Simulation summary

MACE-MPA-0 (machine-learned potential) run on Mg2Rh4ZnSi [P4/mmm] finished: elastic stiffness constant C44 = 81.89 GPa, polycrystalline Poisson's ratio ν (Hill average) = 0.289, longitudinal wave speed c_L in a polycrystal = 5.619 km s⁻¹, transverse acoustic velocity v_T in polycrystalline form = 3.062 km s⁻¹, Debye temperature from elastic wave velocities = 422.1 K